DFT results

C₃H₃BrO₂ (Cmc2₁, orthorhombic) by DD-r²SCANH => computed Eg^dir 5.861 eV, median optical transition energy E_med 12.46 eV
příbramite (CuSbSe2) (Pnma) by PBEsol+D3(BJ) => computed Eg^dir 0.591 eV
Cs₂SiCl₅I (I4mm, tetragonal) by hybrid DFT (HSE06) => computed Eg^dir 3.420 eV, hole effective mass (harmonic mean over directions) 1.256 m_0, G_VRH 4.82 GPa, Hill Young's modulus EH 12.18 GPa, elastic modulus C11 18.11 GPa, elastic modulus C12 4.93 GPa
WTe₂ (R3m, rhombohedral) by r²SCAN+rVV10 => computed Eg^dir 1.160 eV
ZrPt2S2Se4 (P3m1), +1.5% shear strain between [11-20] and [1-100] by HISS (remark: doubtful) => computed Eg^dir 1.083 eV
ZnTe, -1.2% uniaxial strain along [110] by DFT (r2SCAN) => computed Eg^dir 1.766 eV; vs expt.: unstrained ZnTe (sphalerite, F-43m): band gap 2.25 eV (at Γ)
FrCs₃Br₄ (Cmmm, orthorhombic), -2.25% biaxial strain in the (010) plane, other dimensions held by hybrid DFT (HSE06) => computed Eg^dir 5.420 eV
Be2Si2Bi3Sb (C2) by hybrid DFT (HSE06) => computed Eg^dir 1.046 eV, hole effective mass (harmonic mean over directions) 0.183 m_0